First-principles data

[r²SCAN+rVV10] cubic Ba₄SiP₄ in P-43n, No. 218: net moment = 0.00 μB/atom